crystal & space group & system & method & E_surf [J/m²] \\
\hline
YScZnIn & F-43m, No. 216 & (110) slab, 10.0 Å film & PET-OMat-S (machine-learned potential) & 0.98 \\
BiNbO4 (bismuth niobate) & Pnna, No. 52 & (101) slab & r²SCAN & 0.71 \\
Y6GaSb2 & P-62m, No. 189 & (10-10) slab, 14.1 Å film & r²SCAN & 0.86 \\
La2ZnPtO6 & P21/c & (100) surface & r²SCAN & 1.38 \\